LaPdAuGa2 (space group P4/nmm) by r2SCAN meta-GGA -> width of hyperbolic range 0.00 eV, mean interband ε2 from 800 to 2500 nm 48
LiTlRuCl₆ (space group P312) by r²SCAN+rVV10 -> energy above hull 58 meV/atom, cohesive energy 3.23 eV/atom, density 3.77 g/cm³, formation energy with spin-orbit coupling -1.152 eV/atom